First-principles data

EAM (force field) run on Mg-Zr compound MgZr3 [Pm-3m, No. 221] finished: unit-cell volume = 90.07 Å³, number of formula units Z = 1
r²SCAN run on ScMgPdGa [F-43m] finished: conventional cell volume = 278.4 Å³, number of atoms in the cell = 16
GGA-PBEsol run on zirconium ruthenium silicide ZrRu2Si [Fm-3m, No. 225] finished: unit-cell volume = 232.4 Å³, number of atoms in the cell = 16
PET-OMat-S (machine-learned potential) run on PtCo3SiS2 [R-3m, No. 166] finished: volume of the conventional unit cell (hexagonal axes, 21 atoms) = 280.8 Å³
r²SCAN run on La-V-Ag compound LaV2Ag [Cmcm, No. 63] finished: unit cell volume = 1706 Å³, number of formula units Z = 20
HSEsol run on ScRhNiIn [F-43m] finished: unit-cell volume (16 atoms) = 246.3 Å³
r²SCAN run on V-Ru compound VRu3 [P6_3/mmc, No. 194] finished: unit cell volume (8 atoms) = 107.4 Å³
r²SCAN+rVV10 run on Sn3PbSi2 [Imm2] finished: unit cell volume (Z = 2) = 363.2 Å³, volume per atom = 30.27 Å³
r²SCAN+U run on calcium cerium uranium oxide CaCeUO6 [P3m1, No. 156] finished: unit-cell volume (Z = 1) = 118.7 Å³
r²SCAN+rVV10 run on cesium zirconium selenide Cs3Zr4Se8 [Pm, No. 6] finished: cell volume (15 atoms) = 439.8 Å³
HSE06 run on Au-Cu-In compound AuCu2In2 [I4mm, No. 107] finished: volume of the unit cell (10 atoms) = 180.2 Å³, volume per atom = 18.02 Å³
GGA-PBEsol run on Ba2HfPbO6 [P4/mmm] finished: unit cell volume (10 atoms) = 151.4 Å³, volume per atom = 15.14 Å³
PET-OMAD-S (machine-learned potential) run on Nb2CN [Pmmn, No. 59] finished: unit cell volume (8 atoms) = 86.64 Å³
PET-OMAD-S (machine-learned potential) run on niobium molybdenum lead germanide Nb3Mo3PbGe [R3, No. 146] finished: unit cell volume (hexagonal axes) = 401.9 Å³, number of formula units Z = 3
SOGGA run on hafnium molybdenum carbide Hf3MoC4 [Cmmm, No. 65] finished: volume of the conventional unit cell (16 atoms) = 184.1 Å³, volume per atom = 11.51 Å³
HSE06 run on SnCGeSi5 [Pmm2, No. 25] finished: unit cell volume (Z = 1) = 152.1 Å³
MACE-MPA-0 (machine-learned potential) run on Ni-Ru-Al compound NiRuAl [P3m1, No. 156] finished: cell volume (Z = 1) = 38.81 Å³
GGA-PBEsol run on Ta-W-Co compound Ta2WCo9 [R3m, No. 160] finished: unit cell volume (hexagonal axes, Z = 3) = 409.9 Å³, volume per atom = 11.38 Å³
GGA-PBEsol run on ordered In0.6Al0.4P0.8Sb0.2 [R3m, No. 160] finished: unit cell volume (hexagonal axes, 30 atoms) = 751.7 Å³
BEEF-vdW run on magnesium tin sulfide MgSnS2 [P3m1, No. 156] finished: unit-cell volume = 102.8 Å³, number of atoms in the cell = 4
PET-OMat-S (machine-learned potential) run on cristobalite-type BAsO4 [I-4, No. 82] finished: volume of the unit cell (Z = 2) = 144.3 Å³
GGA-PBEsol run on tungsten platinum germanide W2PtGe5 [P4/mmm, No. 123] finished: volume of the conventional unit cell = 125.8 Å³, number of formula units Z = 1
r²SCAN+SOC run on hafnium tungsten carbide Hf2WC3 [I4/mmm, No. 139] finished: unit-cell volume = 139.5 Å³, number of formula units Z = 2, volume per atom = 11.63 Å³
r²SCAN run on titanium oxide Ti8O [P-3m1, No. 164] finished: conventional cell volume (9 atoms) = 140.4 Å³